Within DFT-r2SCAN, Ca4AuZn (P4/mmm) is found to have a shear modulus of 16.2 GPa, a Young's modulus of 41.0 GPa, a Poisson ratio of 0.27, a density of 3.92 g/cm³, a hydrostatic bulk modulus of 29.4 GPa and a universal anisotropy index of 0.08.
Within DFT-HSE06, Sr2NbO4 (I4/mmm) is found to have a lowest optical phonon at the zone centre (negative if imaginary) of 90.04 cm⁻¹.
Within DFT-r2SCAN, crystalline Pt on amorphous HfO2 with 7 O/nm² between them (remark: a learned potential made the glass) is found to have a work function of the parted electrode of 6.605 eV and a unrelaxed work of separation of 1.774 J/m².
NiCu3Al8 (C222) (at 12 GPa) was studied in WC, where its theoretical band gap equals 0.00 eV.
Mg2AlB6 (R-3m) was studied in DFT-PBEsol, where its formation energy equals -0.14 eV per atom.
Ca4BiAsO (I4mm) was studied in HSE06 with spin–orbit coupling, where its undoped Seebeck coefficient (c, 600 K) equals -409 μV/K and its undoped Seebeck coefficient (c, 900 K) equals -324 μV/K.
Within PET-OMAD-S (machine-learned potential), Ca8Co (Fm-3m) is found to have a volume of 36.5 Å³ per atom.
Within DFT-r2SCAN, non-crystalline Co0.65B0.25Fe0.05P0.05 (remark: a learned potential made the glass) is found to have a density of 7.95 g/cm³.